Simulation summary

Compound, Space group, System, Method, "Band gap of the bands used, in HSE06 with spin-orbit coupling [eV]"
BiNaSeTe, #160, "temperature: 900, bands: hse06, carriers: holes, doping: 19", r2SCAN's bands fitted to HSE06's (with spin-orbit coupling), 0.90
chalcopyrite zinc germanium arsenide, #122, "temperature: 600, bands: hse06, carriers: electrons, doping: 19", r2SCAN's bands fitted to HSE06's (with spin-orbit coupling), 0.91
S4Sn5Te, #36, "temperature: 600, bands: hse06, carriers: holes, doping: 19", r2SCAN's bands fitted to HSE06's (with spin-orbit coupling), 0.98